Simulation summary

Within r2SCAN+U, the copper tantalum oxide Cu<sub>3</sub>TaO<sub>4</sub> in I23 is found to have a net magnetization of 0.00 Bohr magnetons per atom.
Within DFT (r2SCAN), Mn<sub>4</sub>Ni<sub>3</sub>Al intermetallic in Imm2 is found to have a formation energy of -0.27 eV per atom.
Within DFT (r2SCAN), Hf<sub>3</sub>Zr<sub>3</sub>ZnBi<sub>2</sub> intermetallic in P-62m (remark: metallic, and in good metals electrons carry most of the heat) is found to have a Pugh's ductility index (B/G) of 1.80, a speed of sound (longitudinal) of 4.26 km/s, a transverse speed of sound of 2.41 km/s, a mean sound speed of 2.68 km/s, a characteristic Debye temperature Θ of 283 K and a theoretical minimum κ<sub>L</sub> of 0.64 W/(m K).
Y<sub>3</sub>PtIn<sub>3</sub>Sn<sub>2</sub> intermetallic in P-62m was studied in DFT (r2SCAN), where its avg. Bader charge (Y) equals 1.60 e, its avg. Bader charge (Pt) equals -1.71 e, its avg. Bader charge (In) equals -0.04 e and its avg. Bader charge (Sn) equals -1.47 e.
Ti<sub>4</sub>CoAu<sub>8</sub>Al<sub>3</sub> intermetallic in P4/mmm (8 GPa) was studied in DFT (r2SCAN), where its density of states within about 0.4 eV of the Fermi energy equals 0.576 states/eV per atom, its spin polarisation near the Fermi level equals -2.04 % and its largest local magnetic moment (spin contribution) equals 1.981 μB.
ScCoPtAl intermetallic in F-43m was studied in DFT (r2SCAN), where its reflectivity at 450 nm equals 42 %, its reflectivity at 550 nm equals 46 %, its reflectivity at 633 nm equals 48 % and its reflectivity at 650 nm equals 50 %.
The (100) face of magnesium scandium selenide Mg<sub>4</sub>ScSe<sub>5</sub> in I4/mmm (7.7 Å thick film) was studied in MGGAC, where its density of states within about 0.2 eV of the Fermi energy equals 0.417 states/eV per atom.
the silver gallium aluminum selenide Ag<sub>3</sub>Ga<sub>2</sub>AlSe<sub>6</sub> in I-4 was studied in DFT (r2SCAN), where its mean Ag on-site force constant equals 46 N/m, its mean Ga on-site force constant equals 150 N/m, its mean Al on-site force constant equals 165 N/m and its mean Se on-site force constant equals 132 N/m.
A W vacancy neighboring a N-for-Se substitution in 2H-WSe<sub>2</sub> in P6<sub>3</sub>/mmc was studied in hybrid DFT (HSE06) (remark: N_Se–v_W(0) is lower with its parts further apart), where its transition level ε(0/−) measured from the VBM equals 0.29 eV and its transition level ε(0/−) measured down from the CBM equals 1.16 eV.
Within HSE06 + spin-orbit coupling, the Zn<sub>0.6875</sub>Cd<sub>0.3125</sub>Se<sub>0.8125</sub>Te<sub>0.1875</sub>/Zn<sub>0.3125</sub>Cd<sub>0.6875</sub>S<sub>0.625</sub>Te<sub>0.375</sub> interface, strained to InP (001) is found to have a conduction band lineup (Zn<sub>0.3125</sub>Cd<sub>0.6875</sub>S<sub>0.625</sub>Te<sub>0.375</sub> measured from Zn<sub>0.6875</sub>Cd<sub>0.3125</sub>Se<sub>0.8125</sub>Te<sub>0.1875</sub>) of -0.129 eV, a valence band lineup (Zn<sub>0.6875</sub>Cd<sub>0.3125</sub>Se<sub>0.8125</sub>Te<sub>0.1875</sub> measured from Zn<sub>0.3125</sub>Cd<sub>0.6875</sub>S<sub>0.625</sub>Te<sub>0.375</sub>) of -0.257 eV and a calculated band gap of Zn<sub>0.6875</sub>Cd<sub>0.3125</sub>Se<sub>0.8125</sub>Te<sub>0.1875</sub> of 1.674 eV.
a-Al$_{0.54}$Ba$_{0.25}$Si$_{0.16}$Sr$_{0.05}$O$_{1.187}$N$_{0.162}$ was studied in r2SCAN+rVV10 (remark: a learned potential made the glass; this method failed its lab check; its conductivities tend to be low), where its AF thermal conductivity at 300 K equals 0.696 W/(m K) and its α(300 K) equals 0.366 mm²/s.
YSeF in P6<sub>3</sub>/mmc (in the YSF lattice) was studied in r2SCANh, where its calculated energy gap equals 2.99 eV.
the copper manganese iodide Cu<sub>2</sub>MnI<sub>4</sub> in I-42m was studied in HSEsol, where its calculated energy gap equals 3.20 eV.
Sc4ZnGa3 in Pmm2 was studied in DFT (r2SCAN), where its Sc 3d electron count per atom (filled states) equals 1.9, its normalized first moment of the occupied Sc 3d projected density of states about E<sub>F</sub> equals -1.44 eV, its Zn 3d electron count per atom (filled states) equals 9.9, its normalized first moment of the occupied Zn 3d projected density of states about E<sub>F</sub> equals -7.31 eV, its Ga 4s electron count per atom (filled states) equals 1.2 and its normalized first moment of the occupied Ga 4s projected density of states about E<sub>F</sub> equals -6.57 eV.
the lithium copper arsenide Li<sub>2</sub>CuAs in P6<sub>3</sub>/mmc was studied in DFT (r2SCAN), where its mean atomic volume equals 14.8 Å³/atom.
the magnesium iron vanadium oxide Mg<sub>3</sub>Fe<sub>4</sub>V<sub>6</sub>O<sub>24</sub> in P-1 was studied in r2SCAN+U, where its stiffness matrix element C<sub>24</sub> equals -0.2 GPa, its stiffness matrix element C<sub>25</sub> equals -7.7 GPa, its stiffness matrix element C<sub>26</sub> equals 2.4 GPa, its stiffness matrix element C<sub>34</sub> equals -1.0 GPa, its stiffness matrix element C<sub>35</sub> equals -10.6 GPa and its stiffness matrix element C<sub>36</sub> equals 1.6 GPa.
Within r2SCAN+rVV10, a-Hf<sub>30.8</sub>Y<sub>8.7</sub>O<sub>32.1</sub>N<sub>28.4</sub> (remark: a learned potential made the glass; this method failed its lab check; its conductivities tend to be low) is found to have an AF thermal conductivity at 300 K of 0.783 W/(m K) and an α(300 K) of 0.335 mm²/s.
Within DFT (r2SCAN), Nb2CuSn in P4/mmm is found to have a stiffness matrix element C<sub>11</sub> of 184 GPa, a stiffness matrix element C<sub>12</sub> of 184 GPa, a stiffness matrix element C<sub>13</sub> of 114 GPa, a stiffness matrix element C<sub>33</sub> of 246 GPa, a stiffness matrix element C<sub>44</sub> of 102 GPa and a stiffness matrix element C<sub>66</sub> of 116 GPa.
Within sX-LDA, hexagonal La<sub>2</sub>O<sub>3</sub> in P-3m1 (+5.4% [1-100]/[0001] shear strain) is found to have a calculated direct band gap of 5.094 eV. Experimentally, La2O3 (C-form, Ia-3) has an optical gap of 5.6 eV (film, onset of strong absorption, UV absorption edge).
the calcium tin molybdenum oxide Ca<sub>2</sub>SnMoO<sub>6</sub> in P2<sub>1</sub>/c was studied in DFT (r2SCAN), where its site-averaged Mo spin moment (incl. induced contributions) equals 2 μB.
Within r2SCAN+rVV10, the hexagonal BaNiO3(11-20)/monoclinic Ag2SiS3(001) interface is found to have a work of separation (WoS) of 0.638 J m⁻², a minimum interfacial distance of 2.26 angstrom and an interface dipole barrier of -0.766 eV.
La<sub>2</sub>YFe<sub>2</sub>RuSi<sub>6</sub> in C2/m was studied in DFT (r2SCAN), where its crystal density equals 5.762 g/cm³, its mean distance to the closest neighbouring atom equals 2.508 angstrom, its lattice parameter a equals 6.895 angstrom, its unit-cell parameter b equals 11.86 angstrom, its lattice parameter c equals 5.737 angstrom and its β angle of the conventional unit cell equals 113.2 °.
the cerium terbium yttrium nitride CeTb<sub>2</sub>YN<sub>4</sub> in P2/m was studied in DFT (r2SCAN), where its net magnetic moment excluding Tb 4f moments equals 0.53 μB per formula unit, its magnetization excluding the Tb 4f moments equals 0.051 T and its percentage spin polarisation at E<sub>F</sub> without the 4f moments of Tb equals 71.
C<sub>14</sub>H<sub>12</sub>BF<sub>2</sub>NO<sub>2</sub> in Cc was studied in r2SCAN+rVV10, where its energy above the convex hull equals 203 meV per atom, its cohesive energy equals 5.24 eV per atom and its crystal density equals 1.52 g/cm³.
Within DFT (r2SCAN), the TiSi<sub>2</sub>/CdTe(110) interface is found to have an interfacial energy of 1.10 J m⁻².
Within PBEsol+U, rock-salt SmTe in Fm-3m (4f electrons in the valence) is found to have an orientation-averaged shear modulus G of 24.5 GPa, an E<sub>iso</sub> of 60.1 GPa, a polycrystalline Poisson's ratio ν of 0.226, an elastic stiffness coefficient c<sub>11</sub> of 97.7 GPa, an elastic stiffness coefficient c<sub>12</sub> of 6.0 GPa and an elastic stiffness coefficient c<sub>13</sub> of 6.0 GPa.
the lithium neptunium oxide LiNp<sub>4</sub>O<sub>12</sub> in P-1 was studied in DFT (r2SCAN), where its net magnetization equals 0.06 Bohr magnetons per atom.
Gd<sub>2</sub>OSeF<sub>2</sub> in P6<sub>3</sub>/m (temperature: 300 K) was studied in DFT (r2SCAN), where its cubic anharmonic force as a percentage of the harmonic force at classical thermal displacements equals 15, its 4ph percentage of the scattering rate of heat-carrying modes equals 5 and its percentage of κ<sub>lat</sub> carried by phonon coherences equals 11.
Within DFT (r2SCAN), the (011) surface of MnFe in Pmma (remark: perhaps lowered by a distortion) is found to have a surface energy of 1.74 J m⁻².
Within r2SCAN+U, Ba<sub>2</sub>FeSbO<sub>6</sub> in Fm-3m is found to have a Ba phonon band center of 119 1/cm, a Fe phonon band center of 222 1/cm, a Sb phonon band center of 240 1/cm and an O phonon band center of 383 1/cm.
CePt<sub>2</sub>Zn<sub>3</sub> intermetallic in P6/mmm ((0001) biaxial strain, ε = -3%) was studied in DFT (LDA), where its net magnetization equals 0.00 Bohr magnetons per atom.
Holes in ordered Cd<sub>0.875</sub>Zn<sub>0.125</sub>Te in F-43m was studied in r2SCAN + spin-orbit coupling (remark: The undoped crystal's own electrons and holes change the coefficient by 10 μV/K or more up to 10¹⁸ per cm³ at 900 K, and the second set's often at heavier doping and lower temperature too. Those values hang on the gap, and on giving electrons and holes the same relaxation time. r2SCAN usually makes a gap too narrow. HSE06 gives these bands a gap of 1.32 eV), where its peak thermoelectric power factor per relaxation time at 300 K equals 5.9 ×10¹⁰ W/(m K² s), its peak thermoelectric power factor per relaxation time at 600 K equals 16 ×10¹⁰ W/(m K² s) and its peak thermoelectric power factor per relaxation time at 900 K equals 28 ×10¹⁰ W/(m K² s).